Calculated properties

Crystal  Symmetry  Functional  Remark  Net moment per formula unit [μB]
MgFeGa  P4122  r2SCAN  -  0.00
Mg3Ir5B2  P4/mbm  r2SCAN  -  0.00
Pd2Co3In3  P-62m  rev-vdW-DF2  another spin order may be lower  4.09
TlCu2VO4  P42/m  r2SCAN  -  0.00
Rb3Pd2Au5  Cmmm  r2SCAN  -  0.00
NaCaCoF6  C2  r2SCAN+U  -  1.33
AgMgCrCl6  P-31c  r2SCAN+U  -  3.00
Cs2LiLaAs2  Ibam  r2SCAN  -  0.00